hafnium titanium nitride (Hf3TiN5) (space group C2/m) by DFT (r2SCAN) -> crystallographic density Dx 10.64 g/cm^3, decomposition energy ΔEd (compound minus competing phases) 18 meV per atom, atomisation energy per atom 7.17 eV per atom, density of states at the Fermi level 0.13 per eV per atom
EuIr2Si2 (space group I4/mmm) by r2SCAN0 -> net spin moment 1.4 μ_B/atom
ordered Mg0.2Cd0.8Se (space group R3m) by r2SCAN with spin–orbit coupling -> electrical conductivity per relaxation time σ/τ of the undoped material at 900 K 0.0025 ×10¹⁸ per Ω m s
Rb2Sc2Sb2S (space group I4/mmm) by r2SCAN+rVV10 -> worst-axis ρ0λ 110 ×10⁻¹⁶ Ω m²
intermetallic HfCu6Ga6 (space group Immm) by DFT (r2SCAN) -> worst-axis ρ0λ 17.3 ×10⁻¹⁶ Ω m²
potassium tantalum molybdenum oxide (KTaMoO6) (space group P2) by DFT (r2SCAN) -> separation between the self-trapped electron level and the bottom of the conduction band 1.26 eV, electron self-trapping energy 0.48 eV, energy gain from electron self-localization on a metal or metalloid atom 0.48 eV
iron titanium oxide (Fe13Ti7O30) (space group P1) by DFT (r2SCAN) -> compression modulus 195 GPa
lithium orthoantimonate (Li3SbO4) (space group P2/c), (100) surface plane by DFT (r2SCAN) (remark: may be polar) -> γ_surf 3.1 J/m^2